* D022 NbPd3: DFT (r2SCAN) volume of the unit cell (8 atoms) 122.1 Å³, volume per atom 15.27 Å³
* LiAgCuTaTe4 (space group P222): DFT-PBEsol volume of the conventional unit cell (Z = 1) 238.2 Å³
* RbNaIn2Br4 (space group P2/m): DFT-PBEsol cell volume (8 atoms) 273.2 Å³
* Cr2H3Li2O16P4 (space group No. 1): r2SCAN+U volume of the unit cell 272.7 Å³, number of formula units Z 1
* Sr2FeReO6 (SFRO) (space group No. 12): r2SCAN+U volume of the unit cell (Z = 2) 249.0 Å³, volume per atom 12.45 Å³
* HgI4In2Sn (space group No. 12): MACE-MPA-0 (machine-learned potential) volume of the conventional unit cell (16 atoms) 653.9 Å³
* Ge4TaZr5 (space group No. 83): PET-OMAD-S (machine-learned potential) unit-cell volume (Z = 1) 183.8 Å³
* AlGaLi2O4 (space group No. 20): DFT-PBE unit cell volume (32 atoms) 357.2 Å³, volume per atom 11.16 Å³